Calculated properties

compound & space group & system & method & remark & result & observed \\
\hline
Ba2InSbTe5 & Pnma & - & r2SCAN+rVV10 & - & energy above the ground-state hull 0.0 meV atom⁻¹; E$_{coh}$ per atom 3.62 eV atom⁻¹; mass density 5.86 g/cm³; formation energy with SOC -1.122 eV atom⁻¹ & Ba2InSbTe5 (orthorhombic): density 6 g/cm³ (153 K, calculated from X-ray cell) \\
MoLa$_6$O$_{12}$ & R-3 & - & hybrid DFT (HSE06) & - & calculated band gap E$_g$ 3.69 eV & - \\
Ba2InSbS5 & Cmc21 & holes & HSE06+SOC & - & S at carrier concentration 1e+18 cm⁻³ and T = 300 K 545 μV/K; S at carrier concentration 1e+19 cm⁻³ and T = 300 K 349 μV/K; S at carrier concentration 1e+20 cm⁻³ and T = 300 K 169 μV/K; S at carrier concentration 1e+21 cm⁻³ and T = 300 K 36 μV/K & - \\
OsO$_2$Cl$_2$ & I4/mmm & two-dimensional structure, 2 layers & rVV10 & doubtful & cleaving energy 0.36 J/m^2 & - \\
RuCu$_3$S$_4$ & I-42m & - & DFT (r2SCAN) & - & shortest Ru–S distance 2.22 angstrom; shortest Cu–S distance 2.26 angstrom & - \\
Zn$_2$CdMgS$_4$ & I-42m & - & the RPA on the volume (on r2SCAN's orbitals) & - & equilibrium volume V$_0$ within the random phase approximation (RPA) 21.63 Å^3/atom & - \\
PdNi$_3$V$_2$ & Pmm2 & - & SevenNet-0 (machine-learned potential) & - & bulk modulus K 201 GPa & - \\
Ag2In2Se3S & C2 & - & r2SCAN+SOC & The undoped crystal's own electrons and holes change the coefficient by 10 μV/K or more up to 10¹⁸ per cm³ at 600 K and up to 10¹⁹ at 900 K, and the second set's often at heavier doping and lower temperature too. Those values, of which some even have their sign reversed, hang on the gap, and on giving electrons and holes the same relaxation time. r2SCAN usually makes a gap too narrow. HSE06 gives these bands a gap of 1.15 eV & undoped Seebeck coefficient at 600 K -404 μV/K; undoped Seebeck coefficient at 900 K -281 μV/K & - \\
IrRuYbGe$_2$ & I-4m2 & - & DFT (r2SCAN) & - & volume-normalised absorption cross-section of a small spherical particle in water over 400–700 nm 16 μm²/μm³; volume-normalised absorption cross-section of a small spherical particle in water over 700–1350 nm 7.6 μm²/μm³ & - \\
Zn$_2$Y$_3$Ge$_4$ & C2/m & - & DFT (r2SCAN) & - & elastic stiffness constant C$_{46}$ 10.7 GPa & - \\
Al$_3$GaAs$_2$P$_2$ & Pm & - & DFT (LDA) & doubtful: it includes the strain energy of another functional's geometry & ΔE$_f$ -0.48 eV atom⁻¹ & - \\
Cmcm NbB(111)/R-3 CaPdF$_6$(01-12) interface & - & - & r2SCAN+rVV10 & this method failed a lab check: work of separation & W$_{sep}$ 3.94 J/m^2 & - \\